| Compound | Symmetry | Functional | Lowest ω_opt(Γ) (< 0 if imaginary) [cm⁻¹] |
|---|---|---|---|
| RuCo3Cu | R3m | GGA-PBEsol | 79.45 |